Compound  Space group  Theory  Remark  Result
LiSi₈  Cm  DFT (r2SCAN)  -  cell volume (Z = 2) 330.8 Å³; volume per atom 18.38 Å³
La₄Ni₄Ge₂AsP  Imm2  DFT (r2SCAN)  -  cell volume 492.5 Å³; number of formula units Z 2
La₄Cu₂AuGe  Pmm2  hybrid DFT (HSE06)  -  cell volume (Z = 1) 214.7 Å³; volume per atom 26.84 Å³
Ga₈P₅As₂Sb  R3m  DFT (PBEsol)  -  cell volume (hexagonal axes) 1041 Å³; number of formula units Z 3; volume per atom 21.70 Å³
Cs3KH4  Cmmm  DFT (r2SCAN)  -  cell volume (16 atoms) 480.6 Å³
LiNbO₂  P3m1  SevenNet-l3i5 (machine-learned potential)  -  cell volume (16 atoms) 168.9 Å³
Na2PtH2F8  C2/m  DFT (r2SCAN)  -  cell volume 296.7 Å³; number of atoms in the cell 26; volume per atom 11.41 Å³
Mg₅Pd  P4/mmm  DFT (r2SCAN)  -  cell volume 121.1 Å³; number of formula units Z 1
SiS₂  P6₃mc  r²SCAN+rVV10  -  cell volume (6 atoms) 109.8 Å³
rock-salt MgS  Fm3̄m  DFT (LDA)  -  cell volume 137.0 Å³; number of formula units Z 4; volume per atom 17.12 Å³
In₂V₂O₇  C2/m  r²SCAN+U  -  cell volume (22 atoms) 293.5 Å³
GaAl5As6  P3m1  GFN1-xTB (tight binding)  -  cell volume 264.6 Å³; number of atoms in the cell 12
Ti3Mn2Fe  P4/mmm  DFT (r2SCAN)  doubtful  cell volume (6 atoms) 81.42 Å³
Ba₂MgHfTe₅  Cmc2₁  DFT (r2SCAN)  -  cell volume 1283 Å³; number of formula units Z 4
Zn₄ZrSb₂As₂  P4/mmm  DFT (r2SCAN)  -  cell volume 202.7 Å³; number of atoms in the cell 9; volume per atom 22.52 Å³
Ga3N2As  P3m1  hybrid DFT (HSE06)  -  cell volume (Z = 2) 175.9 Å³
Ca₂ZnN₂  C2/m  DFT (PBEsol)  -  cell volume (Z = 4) 319.4 Å³; volume per atom 15.97 Å³
Sn₂P₂S₆  R3̄  HSE06+D3  -  cell volume (hexagonal axes) 687.9 Å³; number of atoms in the cell 30
Ba₂Sb₂P₅Br  P2₁/m  r²SCAN+rVV10  -  cell volume 584.8 Å³; number of atoms in the cell 20
Co₂In  C2/m  MACE-MPA-0 (machine-learned potential)  -  cell volume 171.0 Å³; number of formula units Z 4
YCu2ZnGa  Imm2  DFT (r2SCAN)  -  cell volume (10 atoms) 168.0 Å³
Cs₂CuFeBr₆  I4/mmm  r²SCAN+U+rVV10  -  cell volume (Z = 2) 578.4 Å³; volume per atom 28.92 Å³
ZrNbCN  P3m1  PET-OMat-S (machine-learned potential)  -  cell volume (4 atoms) 47.22 Å³
calcite-type CdCO₃  -  DFT (LDA)  -  cell volume (hexagonal axes, Z = 6) 327.3 Å³